{"formula": "Ta₈Hg", "sg": "I4/mmm", "xc": "r2SCAN", "volume of the unit cell (Z = 2) [Å³]": 328.1}
{"formula": "CaIrAu", "sg": "Imma", "xc": "r2SCAN", "cell volume V (12 atoms) [Å³]": 231.0}
{"formula": "Fe₃Zn", "sg": "R-3m", "xc": "PBEsol", "unit cell volume (hexagonal axes, Z = 3) [Å³]": 130.7, "volume per atom [Å³]": 10.89}
{"formula": "PdTe₂", "sg": "Pnma", "xc": "r²SCAN+rVV10", "conventional cell volume [Å³]": 298.4, "number of formula units Z": 4, "volume per atom [Å³]": 24.87}
{"formula": "NiCuAl", "sg": "Cmcm", "xc": "optB88-vdW", "conventional cell volume (12 atoms) [Å³]": 144.5}
{"formula": "Hg₃Zn₂CdS₃Se₃", "sg": "Cm", "xc": "MACE-MPA-0 (machine-learned potential)", "cell volume (24 atoms) [Å³]": 631.7}
{"formula": "Sr3Sn2VO9", "sg": "C2/m", "xc": "r²SCAN+U", "volume of the conventional unit cell [Å³]": 382.8, "number of atoms in the cell": 30}
{"formula": "Rh₃Zn₂Si", "sg": "Cmmm", "xc": "r2SCAN", "volume of the conventional unit cell [Å³]": 311.0, "number of atoms in the cell": 24}
{"formula": "Fe₃Se", "sg": "Cmcm", "xc": "MACE-MPA-0 (machine-learned potential)", "volume of the conventional unit cell (16 atoms) [Å³]": 208.6}
{"formula": "CrNiC", "sg": "P21/m", "xc": "r2SCAN", "cell volume V (Z = 2) [Å³]": 55.92}
{"formula": "KCuS", "sg": "Cmcm", "xc": "r²SCAN+rVV10", "unit cell volume [Å³]": 317.3, "number of formula units Z": 4}
{"formula": "Ta₂W", "sg": "I4/mmm", "xc": "LDA", "volume of the conventional unit cell (6 atoms) [Å³]": 98.88}